DFT results

[DFT-r2SCAN] GaCuYCa in F-43m, no. 216: energy above the ground-state hull = 90 meV atom⁻¹, energy of cohesion = 3.59 eV per atom, DOS(E_F) = 0.61 per eV per atom, bare linear specific-heat coefficient γ_b = 5.72 mJ/(mol K²), D_calc = 4.88 g/cc
[DFT-r2SCAN] La2Ni4Si3P in P4mm: energy above the ground-state hull = 67 meV atom⁻¹, energy of cohesion = 5.25 eV per atom, DOS(E_F) = 0.59 per eV per atom, bare linear specific-heat coefficient γ_b = 13.8 mJ/(mol K²), D_calc = 6.51 g/cc
[DFT-r2SCAN] NiPd8Au2 in P-1: energy above the ground-state hull = 19 meV atom⁻¹, energy of cohesion = 4.06 eV per atom, DOS(E_F) = 0.87 per eV per atom, bare linear specific-heat coefficient γ_b = 22.4 mJ/(mol K²), D_calc = 13.01 g/cc, formation enthalpy with spin-orbit coupling = -0.035 eV per atom
[DFT-r2SCAN] Ga2RhLa3 in Pnma, no. 62: energy above the ground-state hull = 33 meV atom⁻¹, energy of cohesion = 4.52 eV per atom, DOS(E_F) = 0.79 per eV per atom, bare linear specific-heat coefficient γ_b = 11.16 mJ/(mol K²), D_calc = 6.67 g/cc
[DFT-r2SCAN] La2Sc2Ge2C in I4/mmm: energy above the ground-state hull = 0.0 meV atom⁻¹, energy of cohesion = 5.45 eV per atom, DOS(E_F) = 0.09 per eV per atom, bare linear specific-heat coefficient γ_b = 1.40 mJ/(mol K²), D_calc = 5.39 g/cc
[DFT-r2SCAN] Rh7Cr in Fm-3m, no. 225: energy above the ground-state hull = 0.0 meV atom⁻¹, energy of cohesion = 5.29 eV per atom, DOS(E_F) = 1.01 per eV per atom, bare linear specific-heat coefficient γ_b = 19.04 mJ/(mol K²), D_calc = 11.73 g/cc
[DFT-r2SCAN] ScZrFe in C2/m: energy above the ground-state hull = 134 meV atom⁻¹, energy of cohesion = 4.77 eV per atom, DOS(E_F) = 0.82 per eV per atom, bare linear specific-heat coefficient γ_b = 5.76 mJ/(mol K²), D_calc = 5.37 g/cc
[r2SCAN+U] Fe3TiP6O24 in R3, no. 146: energy above the ground-state hull = 157 meV atom⁻¹, DOS(E_F) = 0.25 per eV per atom, bare linear specific-heat coefficient γ_b = 20.1 mJ/(mol K²), D_calc = 2.77 g/cc
[DFT-r2SCAN] CuLaAsF in P4/nmm, no. 129: energy above the ground-state hull = 0.0 meV atom⁻¹, energy of cohesion = 5.06 eV per atom, DOS(E_F) = 0.03 per eV per atom, bare linear specific-heat coefficient γ_b = 0.32 mJ/(mol K²), D_calc = 7.06 g/cc
[DFT-r2SCAN] ReTi2B2 in P4/mbm, no. 127: energy above the ground-state hull = 0.0 meV atom⁻¹, energy of cohesion = 6.76 eV per atom, DOS(E_F) = 0.21 per eV per atom, bare linear specific-heat coefficient γ_b = 2.50 mJ/(mol K²), D_calc = 9.06 g/cc, formation enthalpy with spin-orbit coupling = -0.892 eV per atom
[DFT-r2SCAN] ordered Zr0.25Ti0.75Sb0.5As0.5 in P3m1, no. 156: energy above the ground-state hull = 6 meV atom⁻¹, energy of cohesion = 4.74 eV per atom, DOS(E_F) = 0.38 per eV per atom, bare linear specific-heat coefficient γ_b = 1.82 mJ/(mol K²), D_calc = 6.54 g/cc, formation enthalpy with spin-orbit coupling = -0.917 eV per atom
[DFT-r2SCAN] Ag3CuSr2 in Fmmm, no. 69: energy above the ground-state hull = 39 meV atom⁻¹, energy of cohesion = 2.88 eV per atom, DOS(E_F) = 0.36 per eV per atom, bare linear specific-heat coefficient γ_b = 5.04 mJ/(mol K²), D_calc = 6.09 g/cc
[DFT-r2SCAN] TiTaO4 in Cmmm: energy above the ground-state hull = 30 meV atom⁻¹, energy of cohesion = 7.12 eV per atom, DOS(E_F) = 0.36 per eV per atom, bare linear specific-heat coefficient γ_b = 5.16 mJ/(mol K²), D_calc = 7.22 g/cc, formation enthalpy with spin-orbit coupling = -3.117 eV per atom
[DFT-r2SCAN] TiCo2Al5 in I4/mmm: energy above the ground-state hull = 19 meV atom⁻¹, energy of cohesion = 4.48 eV per atom, DOS(E_F) = 0.47 per eV per atom, bare linear specific-heat coefficient γ_b = 8.88 mJ/(mol K²), D_calc = 4.62 g/cc
[DFT-r2SCAN] Cr5Ge3 in I4/mcm: energy above the ground-state hull = 0.0 meV atom⁻¹, energy of cohesion = 3.65 eV per atom, DOS(E_F) = 0.62 per eV per atom, bare linear specific-heat coefficient γ_b = 11.68 mJ/(mol K²), D_calc = 6.74 g/cc
[DFT-r2SCAN] IrRuNiNb in Pmmm, no. 47: energy above the ground-state hull = 7 meV atom⁻¹, energy of cohesion = 6.52 eV per atom, DOS(E_F) = 0.57 per eV per atom, bare linear specific-heat coefficient γ_b = 5.36 mJ/(mol K²), D_calc = 13.34 g/cc, formation enthalpy with spin-orbit coupling = -0.395 eV per atom
[DFT-r2SCAN] Ca2CuAu6 in P-3m1: energy above the ground-state hull = 30 meV atom⁻¹, energy of cohesion = 3.70 eV per atom, DOS(E_F) = 0.42 per eV per atom, bare linear specific-heat coefficient γ_b = 9.00 mJ/(mol K²), D_calc = 12.34 g/cc, formation enthalpy with spin-orbit coupling = -0.527 eV per atom
[DFT-r2SCAN] Mg3Ag4 in I4/mmm: energy above the ground-state hull = 9 meV atom⁻¹, energy of cohesion = 2.55 eV per atom, DOS(E_F) = 0.27 per eV per atom, bare linear specific-heat coefficient γ_b = 4.48 mJ/(mol K²), D_calc = 6.69 g/cc
[r2SCAN+rVV10] Bi5MgLa2 in Cmmm, no. 65: energy above the ground-state hull = 74 meV atom⁻¹, energy of cohesion = 3.54 eV per atom, DOS(E_F) = 0.49 per eV per atom, bare linear specific-heat coefficient γ_b = 9.20 mJ/(mol K²), D_calc = 9.30 g/cc, formation enthalpy with spin-orbit coupling = -0.664 eV per atom
[DFT-r2SCAN] Cu3NiY in Cmcm, no. 63: energy above the ground-state hull = 99 meV atom⁻¹, energy of cohesion = 4.24 eV per atom, DOS(E_F) = 0.56 per eV per atom, bare linear specific-heat coefficient γ_b = 6.65 mJ/(mol K²), D_calc = 7.59 g/cc
[DFT-r2SCAN] Zn2Ni9Mo in P4/mmm, no. 123: energy above the ground-state hull = 5 meV atom⁻¹, energy of cohesion = 4.31 eV per atom, DOS(E_F) = 0.50 per eV per atom, bare linear specific-heat coefficient γ_b = 14.0 mJ/(mol K²), D_calc = 9.35 g/cc
[r2SCAN+rVV10] Pd2Sr2Sb in C2/c, no. 15: energy above the ground-state hull = 57 meV atom⁻¹, energy of cohesion = 3.98 eV per atom, DOS(E_F) = 0.40 per eV per atom, bare linear specific-heat coefficient γ_b = 4.75 mJ/(mol K²), D_calc = 6.86 g/cc, formation enthalpy with spin-orbit coupling = -0.860 eV per atom
[DFT-r2SCAN] CrAg2O2 in P-3m1, no. 164: energy above the ground-state hull = 8 meV atom⁻¹, energy of cohesion = 4.31 eV per atom, DOS(E_F) = 0.34 per eV per atom, bare linear specific-heat coefficient γ_b = 4.05 mJ/(mol K²), D_calc = 7.64 g/cc
[DFT-r2SCAN] Mo6V3Nb in P-1, no. 2: energy above the ground-state hull = 45 meV atom⁻¹, energy of cohesion = 5.51 eV per atom, DOS(E_F) = 0.59 per eV per atom, bare linear specific-heat coefficient γ_b = 13.9 mJ/(mol K²), D_calc = 9.03 g/cc